Crystal, Symmetry, Case, Functional, Remark, Result
KNaMnH6 (potassium sodium manganese hydride), P42/mmc, -, DFT-HSE06, -, largest spin moment on one atom 3.231 μB
ordered SnSe1.5Te0.5, P-6m2, -, r2SCAN+rVV10, -, energy of formation -0.12 eV/atom
EuCdGeSe4, Ama2, -, DFT-r2SCAN, in its own antiferromagnetic order, net moment 0.00 μB/atom
Bi2Sb4STe8, Cm, "sheet, 2 ML", r2SCAN+D3(BJ), -, cleavage energy 0.31 J/m2
LaNiSi2, R-3m, -, MS1, -, energy of formation -0.68 eV/atom
Al0.625Ga0.375P0.3125Sb0.6875/In0.875Al0.125As0.1875P0.8125 heterojunction grown on InP(001), -, -, HSE06 with spin–orbit coupling, -, electron barrier from the first layer into the second -0.570 eV; hole barrier from the first layer into the second 0.645 eV; calculated first layer's gap 1.333 eV; calculated second layer's gap 1.407 eV
Ba2FeReO6, I4/mmm, -, r2SCAN+U, -, "electrons per atom (filled shells, O 2p) 5.0; band centre from the Fermi level (filled shells, O 2p) -4.53 eV"
Pr3Ge2Br, P-3m1, -, r2SCAN+rVV10, -, shear modulus 28 GPa; Young's modulus 70 GPa
Rb2Sn(IO3)6, R-3, -, DFT-r2SCAN, -, "rms displacement at 298 K (O, c) 0.130 Å; rms displacement at 298 K (O, perpendicular to c) 0.130 Å"
Sr2Sc2O5 (strontium scandium oxide), C2/m, -, DFT-r2SCAN, -, hole mass (harmonic mean over directions) 1.456 m_e
AlCrF6 (aluminum chromium fluoride), P312, -, r2SCAN+U, -, volume 10.3 Å³/atom
Mg7Bi3N2 (magnesium bismuth nitride), Cmmm, -, r2SCAN+rVV10, -, layer thickness between outermost nuclei 9.61 Å; layer strain when freed -1.1 %; layer spacing in the crystal 12.46 Å; shortest contact between layers 3.79 Å
CsPbPuCl6 (cesium lead plutonium chloride), P1, -, r2SCAN+rVV10 shifted to the HSE06 gap, -, refractive index at long wavelengths 1.76; electronic permittivity 3.10; refractive index at 589 nm 1.78; birefringence at long wavelengths 0.059; birefringence at 589 nm 0.064; Abbe number 45
Y-Cu-Sn compound YCuSn, P63/mmc, -, DFT-r2SCAN, -, colour CIELAB (L*) 74; colour CIELAB (a*) 6; colour CIELAB (b*) 14; colour CIELAB (C*) 16
Zr4Rh7Ge6 (zirconium rhodium germanide), Im-3m, -, r2SCAN with the coupling to phonons, -, "Sommerfeld coefficient γ in r2SCAN, with any correction for spin-orbit coupling 17.33 mJ/(mol K²)"
Ba3Si2P4, C2/c, -, r2SCAN+rVV10, -, energy above hull 5 meV/atom; cohesive energy 4.40 eV/atom; density 3.88 g/cm³